First-principles data

C$_{8}$H$_{12}$N$_{2}$S$_{2}$Zn$_{2}$ (space group Cmc2$_{1}$, no. 36) by r2SCAN+rVV10 → principal component of the electric field gradient at the nitrogen site -6.88 ×10²¹ V/m², EFG asymmetry (N) 0.37, magnitude of C$_{Q}$(N) 3.40 MHz, frequency of the uppermost N NQR line 2.87 MHz, principal component of the electric field gradient at the zinc site 2.54 ×10²¹ V/m², EFG asymmetry (Zn) 0.42
Ra2GdUO6 (space group Fm-3m) by r2SCAN+U shifted to the HSE06 gap → lowest photon energy with direct absorption coefficient α$_{dir}$ ≥ 10 μm⁻¹ 5.63 eV, direct absorption coefficient at 589 nm 0.00 per μm, ideal solar cell efficiency for a 0.5 μm thick absorber with direct absorption only 0.0 %
cubic double perovskite Ba$_{2}$YRuO$_{6}$ by r2SCAN + SOC → MAE density 0.10 MJ/m³, magneto-crystalline anisotropy energy E$_{MCA}$ 0.090 meV per magnetic atom
SrSb3 (space group C2/m) by r2SCAN+rVV10 → enthalpy of formation -0.6 eV atom⁻¹